compound  symmetry  case  method  remark  result  experiment
Ta3Mo  No. 63  -  MACE-MPA-0 (machine-learned potential)  -  formation enthalpy -0.08 eV/atom  -
osmium trioxide difluoride  No. 14  at 300 K  r2SCAN+rVV10  -  κL ∥ a (within one 100 nm grain) 0.68 W/(m·K); lattice thermal conductivity along the b axis within a single 100 nm grain 1.6 W/(m·K); phonon thermal conductivity in the c direction inside one 100 nm grain 0.75 W/(m·K)  -
ScFeO3  Amm2  -  HSEsol  not the ground state  calculated energy gap 2.50 eV  -
In3SBr7  No. 156  -  r2SCAN+rVV10  -  mean Bader effective charge QB of In 1.49 e; mean Bader effective charge QB of S -0.85 e; mean Bader effective charge QB of Br -0.52 e  -
Y2RuPd3Si4  P-4m2  -  r2SCAN meta-GGA  -  modulus of rigidity (G) 78.2 GPa; Young's modulus 200 GPa; Poisson's coefficient ν 0.28; D_calc 7.06 g/cm³; B 151 GPa; universal anisotropic index 0.05  -
Mg6Ga5N  No. 167  -  r2SCAN meta-GGA  -  elastic modulus c11 82.8 GPa; elastic modulus c12 51.2 GPa; elastic modulus c13 45.1 GPa; elastic modulus c33 95.3 GPa; elastic modulus c44 36.7 GPa; elastic modulus c14 9.5 GPa  -
Ba2CaBi2  No. 36  Te(Bi), site 4a at 0 0.18 0.74, in the growth that favours it most  r2SCAN+rVV10 with HSE06 band edges  -  defect formation energy at mid-gap 0.61 eV  -
tetragonal ditantalum silicide (101) deposited on ferroelectric orthorhombic hafnium oxide (110)  -  -  r2SCAN+rVV10  -  shortest distance across the interface 1.97 Å; interface dipole 0.912 eV  -
Ca2ScTaO6  P21/c  at 300 K  r2SCAN meta-GGA  -  phonon thermal conductivity along the a axis 5.1 W/(m·K); phonon thermal conductivity along b 4.6 W/(m·K); lattice part of the thermal conductivity along c 5.2 W/(m·K)  -
IrPTe  No. 198  p-type transport  r2SCAN with spin–orbit coupling  The undoped crystal's own electrons and holes change the coefficient by 10 μV/K or more up to 10¹⁸ per cm³ at 900 K, and the second set's often at heavier doping and lower temperature too. Those values hang on the gap, and on giving electrons and holes the same relaxation time. r2SCAN usually makes a gap too narrow. HSE06 gives these bands a gap of 1.45 eV  S (900 K, doping 1e+18 cm⁻³) 646 μV K⁻¹; S (900 K, doping 1e+19 cm⁻³) 500 μV K⁻¹; S (900 K, doping 1e+20 cm⁻³) 306 μV K⁻¹; S (900 K, doping 1e+21 cm⁻³) 133 μV K⁻¹  -
V3Ru4Si  No. 166  (01-18) face  r2SCAN meta-GGA  -  vacuum work function 4.66 eV  -
ferrous sulfide  No. 187  -  DFT (PBEsol)  not the ground state  elastic tensor component C12 85.10 GPa; elastic tensor component C13 55.69 GPa; elastic tensor component C33 184.2 GPa; elastic tensor component C44 48.53 GPa; largest single-site spin moment (m_max) 2.160 μB; Poisson's ratio νH in the Hill approximation 0.286  FeS (hexagonal): ordered moment = 4 μB (for Fe, neutron diffraction)
half-Heusler DyNiBi  -  at 300 K  r2SCAN meta-GGA  -  phonon frequency at which cumulative κ_lat reaches 50% of the total 67 cm-1; phonon frequency at which cumulative κ_lat reaches 90% of the total 119 cm-1  -
SrCaSb  No. 139  at 600 K  r2SCAN+rVV10  -  phonon thermal conductivity (κph) 2.1 W/(m·K); isotopically pure κph 2.1 W/(m·K); lattice thermal conductivity at a grain size of 100 nm 1.7 W/(m·K); lattice component of thermal diffusivity 1.7 mm²/s; volumetric heat capacity at constant volume 1.21 MJ/(m³ K); mode-heat-capacity-weighted average anharmonic linewidth as a percentage of frequency 3.0  -
Cr3Co13  No. 38  -  r2SCAN meta-GGA  -  volume magnetization μ0M 1.26 T; spin polarisation at the Fermi level -66 %  -
Fe7Ni5  P4/mmm  u: 6.6, double counting: fixed, bands: pbesol, kelvin: 600  PBEsol+DMFT at 600 K with U = 6.6 eV and a fixed double counting  -  relative DMFT spectral weight of the magnetic ions at the poorer gap edge (taken as 0 for no gap or a gap set by a wide band) 0.00 %  -